## V2NiO6 (space group Amm2, orthorhombic)
SevenNet-0 (machine-learned potential) results
volume of the conventional unit cell: 278.2 Å³
number of formula units Z: 2

## Mg3AsP (space group P3m1, trigonal)
r2SCAN results
volume of the conventional unit cell (Z = 1): 101.0 Å³

## Ga3Au (space group Pm-3n, cubic)
r²SCAN+SOC results
unit-cell volume: 142.4 Å³
number of atoms in the cell: 8

## FeKF5 (space group P4/mmm, tetragonal)
r²SCAN+U results
cell volume V (7 atoms): 110.8 Å³
volume per atom: 15.83 Å³

## MgGeN2 (space group P3m1, trigonal)
RPBE results
cell volume V (Z = 1): 50.32 Å³
volume per atom: 12.58 Å³

## NiTiAl2 (space group P3m1)
optB88-vdW results
unit cell volume: 59.16 Å³
number of atoms in the cell: 4

## ZrHfSi2As2 (space group P4mm, tetragonal)
LAK results
unit cell volume: 109.4 Å³
number of formula units Z: 1

## CdZn4S2Te3 (space group R3m)
r2SCAN results
conventional cell volume (hexagonal axes): 782.0 Å³
number of formula units Z: 3